Computed values

CGaNbTi [#6]; DFT-LDA; density of states within about 0.2 eV of the Fermi level 0.437 states/eV per atom
OSSb [#139], cell parameters taken from BiSO; GGA-PBEsol; density of states within about 0.2 eV of the Fermi level 0.133 states/eV per atom
CoPt4 [#139]; r²SCAN-L; density of states within about 0.2 eV of the Fermi level 1.325 states/eV per atom; spin polarisation near the Fermi level -21.51 %; largest spin moment on one atom 2.063 μB
BiCo2O6Sb [#148], nonmagnetic calculation; GGA-PBEsol; density of states within about 0.2 eV of the Fermi level 0.598 states/eV per atom; energy relative to the ferromagnetic start 38.49 meV per Co atom
NbMn2Ga [Fm-3m]; GGA-PBEsol; density of states within about 0.2 eV of the Fermi level 0.761 states/eV per atom; mean Fermi velocity 2.219 10⁵ m/s; spin polarisation near the Fermi level -93.52 %; shear modulus (Hill average) 99.24 GPa; Young's modulus (Hill average) 258.2 GPa; elastic constant C11 306.6 GPa
bcc elemental silver; GGA-PBEsol; density of states within about 0.2 eV of the Fermi level 0.279 states/eV per atom; mean Fermi velocity 13.76 10⁵ m/s
Br4Cs2I2W [#139]; r2SCAN meta-GGA (remark: doubtful: a missing or small moment may come from starting with too little spin, or none); density of states within about 0.2 eV of the Fermi level 1.320 states/eV per atom
Be2MgSb2 [#164]; HSE06 hybrid DFT; density of states within about 0.2 eV of the Fermi level 0.042 states/eV per atom
InLuSn2 [#129], shear strain of +3% between the [110] and [001] directions; HSE06 hybrid DFT; density of states within about 0.2 eV of the Fermi level 0.383 states/eV per atom; energy relative to the unstrained cell 1.861 meV/atom; shear stress 0.823 GPa
BiIn4S3 [#139]; GGA-PBEsol; density of states within about 0.2 eV of the Fermi level 0.366 states/eV per atom
antiperovskite InNSc3 [#221]; DFT-LDA; density of states within about 0.2 eV of the Fermi level 0.477 states/eV per atom
N2NbZr [#59]; DFT-LDA; density of states within about 0.2 eV of the Fermi level 0.418 states/eV per atom